Computed values

Formula & Symmetry & Theory & Main peak of electron energy loss by TDDFT [eV] \\
\hline
Co6Ge2B & No. 38 & time-dependent r2SCAN & 23.0 \\